DFT results

formula  space group  system  theory  result
In5P3S3  Pmm2, #25  at 300 K  r2SCAN+rVV10  median speed of heat-carrying phonons along the lowest-κ direction 1.4 km s⁻¹; median heat-carrier lifetime in the least thermally conductive direction 36 ps
Cu2NiGeO4  P2/m, #10  at 600 K  r2SCAN+U  median speed of heat-carrying phonons along the lowest-κ direction 2.4 km s⁻¹; median heat-carrier lifetime in the least thermally conductive direction 9.0 ps
NiPtO4  Cmmm, #65  at 300 K  r2SCAN+U  median speed of heat-carrying phonons along the lowest-κ direction 1.9 km s⁻¹; median heat-carrier lifetime in the least thermally conductive direction 28 ps
ZnMnSi2O6  C2/c  at 600 K  r2SCAN+U  median velocity of phonons carrying heat along the best-conducting direction 2.7 km s⁻¹; τ_median of heat carriers along the axis of largest κ 1.4 ps
LaPS  Pnma, #62  at 600 K  r2SCAN meta-GGA  median velocity of phonons carrying heat along the best-conducting direction 2.3 km s⁻¹; τ_median of heat carriers along the axis of largest κ 4.0 ps
Ba2SrAl2As4  C2/m, #12  at 300 K  r2SCAN+rVV10  median speed of heat-carrying phonons along the lowest-κ direction 1.5 km s⁻¹; median heat-carrier lifetime in the least thermally conductive direction 14 ps
Ge8Se7S  P-1, #2  at 300 K  r2SCAN+rVV10  median speed of heat-carrying phonons along the lowest-κ direction 1.2 km s⁻¹; median heat-carrier lifetime in the least thermally conductive direction 33 ps
RbHoO2  R-3m  at 600 K  r2SCAN meta-GGA  median velocity of phonons carrying heat along the best-conducting direction 1.9 km s⁻¹; τ_median of heat carriers along the axis of largest κ 3.4 ps
YBO2Se  Cmc21, #36  at 300 K  r2SCAN meta-GGA  thermal-conductivity-weighted median phonon group velocity 3.6 km s⁻¹
Y3Sc2Ga3O12  Ia-3d  at 600 K  r2SCAN meta-GGA  thermal-conductivity-weighted median phonon group velocity 3.7 km s⁻¹
strontium titanium oxide  P21/m, #11  at 300 K  r2SCAN meta-GGA  median speed of heat-carrying phonons along the lowest-κ direction 2.4 km s⁻¹; median heat-carrier lifetime in the least thermally conductive direction 14 ps
AgPtF6  P-1  at 300 K  r2SCAN meta-GGA  median speed of heat-carrying phonons along the lowest-κ direction 1.3 km s⁻¹; median heat-carrier lifetime in the least thermally conductive direction 4.6 ps
PSe  P21/c, #14  at 300 K  r2SCAN+rVV10  median speed of heat-carrying phonons along the lowest-κ direction 0.85 km s⁻¹; median heat-carrier lifetime in the least thermally conductive direction 12 ps
CsYZnSe3  Cmcm, #63  at 300 K  r2SCAN+rVV10  median velocity of phonons carrying heat along the best-conducting direction 1.4 km s⁻¹; τ_median of heat carriers along the axis of largest κ 8.5 ps
CdCl2-type nickel dichloride  -  at 600 K  r2SCAN+U+rVV10  median velocity of phonons carrying heat along the best-conducting direction 2.5 km s⁻¹; τ_median of heat carriers along the axis of largest κ 2.8 ps
Sc2(HPO3)3  P63/m, #176  at 300 K  r2SCAN meta-GGA  median velocity of phonons carrying heat along the best-conducting direction 2.5 km s⁻¹
MnNb2S6  C2/m, #12  at 300 K  r2SCAN+rVV10  median speed of heat-carrying phonons along the lowest-κ direction 1.6 km s⁻¹; median heat-carrier lifetime in the least thermally conductive direction 68 ps